Simulation summary

Task: estimate the r2SCAN+rVV10 result for C10H14ClN5O4 (P21/m).
Answer: C 2p orbital occupancy per atom 2.5, occupied C 2p band centre relative to the VBM -5.42 eV, H 1s orbital occupancy per atom 0.6, occupied H 1s band centre relative to the VBM -6.58 eV, O 2p orbital occupancy per atom 4.7 and occupied O 2p band centre relative to the VBM -2.89 eV

Q: What does r²SCAN give for Cu₆Ag (I4/mmm, No. 139)?
A: The Cu 3d orbital occupancy per atom is 9.8, the mean energy of the filled copper 3d states measured from the Fermi level is -2.93 eV, the Ag 4d orbital occupancy per atom is 9.8 and the mean energy of the filled silver 4d states measured from the Fermi level is -5.28 eV.

Task: estimate the r²SCAN result for Sc2Pd4GaAl (P4/mmm).
Answer: Ga 4p orbital occupancy per atom 2.5, mean energy of the filled gallium 4p states measured from the Fermi level -3.05 eV, Al 3p orbital occupancy per atom 2.4 and mean energy of the filled aluminum 3p states measured from the Fermi level -3.11 eV

Q: What does r2SCAN+rVV10 give for K₂Ag₂ThS₄ (C2/m, No. 12)?
A: The K 3p orbital occupancy per atom is 6.0, the occupied K 3p band centre relative to the VBM is -13.70 eV, the Ag 4d orbital occupancy per atom is 9.8, the occupied Ag 4d band centre relative to the VBM is -3.72 eV, the Th 6d orbital occupancy per atom is 2.3 and the Th 5f orbital occupancy per atom is 0.7.

Task: estimate the r²SCAN result for MnV₄Se₈ (F4̄3m, No. 216).
Answer: Mn 3d orbital occupancy per atom 5.3, occupied Mn 3d band centre relative to the VBM -2.95 eV, V 3d orbital occupancy per atom 3.7, occupied V 3d band centre relative to the VBM -2.07 eV, Se 4p orbital occupancy per atom 4.6 and occupied Se 4p band centre relative to the VBM -3.04 eV

Task: estimate the r²SCAN result for La₆Ag₃N₂ (I4/mmm, No. 139).
Answer: La 5d orbital occupancy per atom 1.9, mean energy of the filled lanthanum 5d states measured from the Fermi level -1.85 eV, La 4f orbital occupancy per atom 0.2, mean energy of the filled lanthanum 4f states measured from the Fermi level -2.21 eV, Ag 4d orbital occupancy per atom 9.7 and mean energy of the filled silver 4d states measured from the Fermi level -5.11 eV

Q: What does r2SCAN+rVV10 give for Bi₂Ge₂Se₅ (P3̄m1, No. 164)?
A: The Bi 6s orbital occupancy per atom is 2.0, the occupied Bi 6s band centre relative to the VBM is -10.71 eV, the Bi 6p orbital occupancy per atom is 2.4, the Ge 4s orbital occupancy per atom is 1.9, the occupied Ge 4s band centre relative to the VBM is -6.94 eV and the Ge 4p orbital occupancy per atom is 1.9.

Task: estimate the r²SCAN result for LaAu₂Zn₅ (Immm, No. 71).
Answer: Zn 3d orbital occupancy per atom 10 and mean energy of the filled zinc 3d states measured from the Fermi level -7.48 eV